Computed values

When lithium persulfide (LiS) in P6_3/mmc is calculated with PBE+D3(BJ), the cell volume V (8 atoms) is 123.7 Å³.
We ran r2SCAN+rVV10 on K4Ti9Sb6Te6 in R-3m and found that its unit-cell volume (hexagonal axes, 75 atoms) is 2025 Å³.
We ran DFT (r2SCAN) on In3PAsSb in Imm2 and found that its unit-cell volume is 355.7 Å³ and its number of atoms in the cell is 12.
When stannite Cu2CdSiTe4 is calculated with MACE-MPA-0+D3(BJ) (machine-learned potential), the volume of the conventional unit cell (Z = 2) is 443.5 Å³.
When CeB2C in R-3m is calculated with DFT (r2SCAN), the unit cell volume (hexagonal axes) is 428.8 Å³, the number of atoms in the cell is 36 and the volume per atom is 11.91 Å³.
We ran DFT (r2SCAN) on NaBe4Sb3 in R-3m and found that its conventional cell volume (hexagonal axes) is 488.2 Å³ and its number of atoms in the cell is 24.
We ran PET-OMAD-S+D3(BJ) (machine-learned potential) on NaPSeTe in P3m1 and found that its unit cell volume is 117.6 Å³ and its number of formula units Z is 1.
When Nb4FeIr3 in I4/mmm is calculated with DFT (r2SCAN), the volume of the unit cell is 247.3 Å³, the number of atoms in the cell is 16 and the volume per atom is 15.46 Å³.
When CdHg3SeTe3 in Amm2 is calculated with hybrid DFT (HSE06), the unit cell volume is 539.5 Å³ and the number of formula units Z is 2.
We ran DFT (PBEsol) on copper (Cu) and found that its unit cell volume (4 atoms) is 45.21 Å³.
When U2SO3Cl4 in R3m is calculated with rVV10, the unit cell volume (hexagonal axes, 30 atoms) is 651.6 Å³.
When K4Os2TaNbO12 in I4_1/amd is calculated with r2SCAN+rVV10, the unit cell volume is 972.8 Å³ and the number of formula units Z is 4.
We ran r2SCAN+rVV10 on AuScS2 in R-3m and found that its cell volume (hexagonal axes) is 268.3 Å³, its number of formula units Z is 3 and its volume per atom is 22.36 Å³.
We ran DFT (r2SCAN) on Sr2CuO2BrI in I4mm and found that its volume of the unit cell is 310.1 Å³ and its number of formula units Z is 2.
When Ba3Gd2P4S16 in Pbcn is calculated with hybrid DFT (HSE06), the conventional cell volume is 2591 Å³ and the number of atoms in the cell is 100.
We ran DFT (PBE) on MoCoSi in P-62m and found that its conventional cell volume is 114.2 Å³, its number of atoms in the cell is 9 and its volume per atom is 12.69 Å³.